First-principles data

DFT-r2SCAN predicts that Gd3MgO (Pm-3m) has a maximum local magnetic moment of 7.08 μ_B, a spontaneous magnetization of 0.00 T, an absolute value of the spin polarization at EF of 0.00 % and a min(E_non-FM) − EFM of -16 meV per magnetic atom.

DFT-r2SCAN gives V₆AuAs (Pm-3) a Fermi-level density of states of 0.52 per eV per atom.

r2SCAN+rVV10 gives Ba₅GeBi₂ (Pnma) a DOS effective mass md* of the conduction band of 0.67 m₀, an effective density of states for electrons at T = 300 K of 1.4e+19 cm^-3, an energy offset of the second conduction band from the first of 0.01 eV, an effective mass (holes) of 1.2 m₀, an effective hole mass for density of states calculations of 2.2 m₀ and a valence band effective density of states Nv at 300 K of 8.3e+19 cm^-3.

DFT-HSE06 gives Hf₂MoAu (P4/mmm) a lowest zone-center optical phonon frequency (negative if imaginary) of 70.44 cm^-1.

DFT-r2SCAN gives Mn2AlB2 MAB phase (Cmmm) a ΔHf of -0.36 eV/atom.

r2SCAN+U predicts that a random substitutional alloy of (FeₓGa₁₋ₓ)₂O₃ (x = 0.75) (R-3c) has an average volume per atom of 10.0 Å³/atom.

DFT-r2SCAN predicts that TiMo5 (Cmmm) has an ε2 at 0.5 eV excluding the intraband (Drude) term of 69, an ε2 at 0.75 eV excluding the intraband (Drude) term of 47, an ε2 at 1 eV excluding the intraband (Drude) term of 39, an ε2 at 1.25 eV excluding the intraband (Drude) term of 39, an ε2 at 1.5 eV excluding the intraband (Drude) term of 32 and an ε2 at 2 eV excluding the intraband (Drude) term of 29.

r2SCAN+rVV10 gives Mg₃Sb₂(10-11) deposited on Ba₂HfS₄(110) a work of separation of 0.83 J m-2, a shortest nearest-neighbour distance across the interface of 2.39 Å and an interface dipole Δ of -0.55 eV.

r2SCAN+rVV10 gives the Ag(111)/monolayer Bi₂Te₃ contact an unrelaxed interfacial cleavage energy of 0.798 J m-2, an interlayer distance of 2.631 Å, a work function Φ of the contact of 4.543 eV and a vacuum level shift on adding the 2D layer of -0.276 eV.

Slack's formula on r2SCAN's elastic constants gives SmN (Fm-3m) a lattice thermal conductivity at 300 K from the Slack model of 88.9 W/mK.

DFT-HSE06 gives ordered AgCd₀.₅Zn₁.₅GaS₄ (P1) (4 GPa) an average volume per atom of 20.4 Å³/atom.

r2SCAN+rVV10 gives CaF₂(111) deposited on ZnO(0001)A a work of separation of 0.864 J m-2, a shortest nearest-neighbour distance across the interface of 2.03 Å and an interface dipole Δ of 2.14 eV.

r2SCAN+rVV10 gives Ta₂VSe₂S₄ (R3m) (remark: metallic, and in good metals electrons carry most of the heat) a Wiedemann–Franz estimate of the electron thermal conductivity in PBEsol at 300 K of 4.1 W/mK, a B/G of 1.76, a vl of 3.71 km s⁻¹, a shear wave velocity of 2.11 km s⁻¹, an average sound velocity of 2.34 km s⁻¹, a ΘD of 257 K and a theoretical minimum κL of 0.60 W/mK.

DFT-r2SCAN predicts that Cs2KPa2O7 (I4/mmm) has a total magnetic moment per atom of 0.06 Bohr magnetons per atom.

DFT-r2SCAN gives BaCuAl (Pnma) a bandwidth of hyperbolic dispersion of 0.00 eV and an average interband contribution to Im(ε) in the 800–2500 nm range of 36.

DFT-r2SCAN predicts that NbMo₃Fe₈ (P3m1) has an electric field gradient (EFG) Vzz at niobium nuclei of -0.19 ×10²¹ V/m², an electric field gradient asymmetry η at the niobium nucleus of 0.00, a magnitude of the Nb quadrupole coupling constant of 1.47 MHz and a highest nuclear quadrupole resonance frequency of niobium of 0.245 MHz.

DFT-PBEsol predicts that CdAlPSe (R3m) has a θD from the mean sound velocity of 296.1 K.

r2SCAN+U+rVV10 gives Sn₂MoF₈ (P-1) a B/G of 1.66, a vl of 2.93 km s⁻¹, a shear wave velocity of 1.70 km s⁻¹, an average sound velocity of 1.88 km s⁻¹, a ΘD of 226 K and a theoretical minimum κL of 0.57 W/mK.

rVV10 predicts that BiGaSe₂Te (P2₁/m) (3 GPa) has a calculated electronic band gap of 0.00 eV.

DFT-r2SCAN predicts that the (110) surface of VRh (Cmmm) has a work function Φ of 4.71 eV.

DFT-r2SCAN predicts that La5Sn3O (I4/mcm) has an average volume per atom of 30.8 Å³/atom.

DFT-r2SCAN predicts that LaAuO (R-3m) has a formation energy relative to the convex hull of 70 meV atom⁻¹, a cohesive energy per atom of 5.73 eV/atom, a D_calc of 9.16 g/cm^3 and a ΔEf with SOC of -2.321 eV/atom.

MACE-MPA-0 (machine-learned potential) gives Ti3Mg2 (R-3m) (-0.8% biaxial strain in the (0001) plane) an energy difference ΔE with respect to the unstrained lattice of 1.014 meV atom⁻¹ and a mean biaxial stress (tension positive) of -1.096 GPa.

DFT-r2SCAN gives HfAgAu₂ (Pmmn) an ε2 at 0.5 eV excluding the intraband (Drude) term of 72, an ε2 at 0.75 eV excluding the intraband (Drude) term of 36, an ε2 at 1 eV excluding the intraband (Drude) term of 29, an ε2 at 1.25 eV excluding the intraband (Drude) term of 25, an ε2 at 1.5 eV excluding the intraband (Drude) term of 17 and an ε2 at 2 eV excluding the intraband (Drude) term of 15.